First-principles data

| compound | symmetry | functional | remark | result |
|---|---|---|---|---|
| CsSn4O8 | I4/m | r2SCAN meta-GGA | - | unit cell volume (Z = 2) 382.5 Å³ |
| orthorhombic Fe₂IrNi₂Pd₃ | No. 47 | MACE-MPA-0 (machine-learned potential) | - | conventional cell volume (Z = 1) 108.3 Å³; volume per atom 13.54 Å³ |
| trigonal Al₃As₂P | No. 164 | HSE06 hybrid DFT | - | conventional cell volume 103.9 Å³; number of atoms in the cell 6 |
| orthorhombic AsHgP | No. 24 | r2SCAN meta-GGA | doubtful | conventional cell volume (12 atoms) 291.6 Å³; volume per atom 24.30 Å³ |
| YNi3Rh3As4 | P-6m2 | r2SCAN meta-GGA | - | unit cell volume (Z = 1) 160.3 Å³ |
| rhombohedral Cl₆CsRb₂Sb | No. 146 | r²SCAN+rVV10 | - | unit cell volume (hexagonal axes, Z = 3) 1102 Å³ |
| rhombohedral Na₃SSe₃Ta | No. 160 | DFT (PBEsol) | - | unit cell volume (hexagonal axes) 1048 Å³; number of atoms in the cell 24 |
| orthorhombic Hf₃N₁₂Sc₂Ti₇ | No. 65 | r2SCAN meta-GGA | - | unit cell volume (48 atoms) 497.8 Å³ |